Calculated properties

compound; space group; system; method; remark; result
Ti2IrCu; Cmcm; -; r2SCAN; -; "lightness in the CIE L*a*b* color space 75; a* value 5; CIE 1976 b* coordinate 11; colour coordinate C* (CIELAB) 12"
NbZnAl2; P4/mmm; -; r2SCAN; -; "optical reflectivity R at 450 nm 44 %; optical reflectivity R at 550 nm 41 %; optical reflectivity R at 633 nm 49 %; optical reflectivity R at 650 nm 50 %"
LiSeAsS; Cm; +1% biaxial strain in the (100) plane, other dimensions held; SCAN; -; electron effective mass m* 0.13 m₀
Eu2PdSi3; P6/mmm; -; r2SCAN; -; "dω/dP of the highest-frequency phonon 8.6 cm-1/GPa; Gruneisen parameter of the highest phonon mode 1.44; minimum phonon Gruneisen parameter with a low-frequency cutoff of 50 cm-1 0.34; bulk modulus 72 GPa"
Ba11Nb6S28; P1; -; r2SCAN + spin-orbit coupling; -; "valence-band spin-splitting energy 0.00 meV; conduction band spin-splitting energy 0.00 meV; spin-splitting parameter α of the conduction band 0.07 eV Å"
Cu3GeTe2; P6_3/mmc; -; vdW-DF3-opt2; -; cell volume per atom 19.6 A^3/atom
a-Te0.5As0.4Ge0.1; -; -; r2SCAN+rVV10; a learned potential made the glass; "harmonic specific heat at 100 K 0.187 J/(g K); harmonic specific heat at 150 K 0.215 J/(g K); harmonic specific heat at 200 K 0.228 J/(g K); harmonic specific heat at 250 K 0.234 J/(g K); harmonic specific heat at 300 K 0.238 J/(g K); harmonic specific heat at 400 K 0.242 J/(g K)"
Ag2ZnSnTe3S; Cm; -; HSE06; -; calculated bandgap 0.46 eV
HfMoN2; P-6m2; -; r2SCAN; -; cell volume per atom 12.6 A^3/atom
wurtzite BeO; P63mc; F on O's site next to Li on Be's site; PBE0; -; "binding energy of the complex (F_O (q = +1) + Li_Be (q = 0) → (F_O-Li_Be) (q = +1), positive means attraction) 0.58 eV; binding energy of the complex (F_O (q = +1) + Li_Be (q = -1) → (F_O-Li_Be) (q = 0), positive means attraction) 1.24 eV; binding energy of the complex (F_O (q = -1) + Li_Be (q = -1) → (F_O-Li_Be) (q = -2), positive means attraction) -0.25 eV"
La2MgCu4Si3; P-4m2; -; r2SCAN; -; "average Bader volume of La 21.3 Å³; average Bader volume of Mg 6.4 Å³; average Bader volume of Cu 17.1 Å³; average Bader volume of Si 20.2 Å³"
Hf2Zr16Zn3N3; P1; near configuration; MACE-MPA-0 (machine-learned potential); -; pair interaction energy (negative = attractive) -0.042 eV